Crystal; Symmetry; Theory; Computed layer band gap [eV]
Bi2Te3; C2/m; HSE; 1.55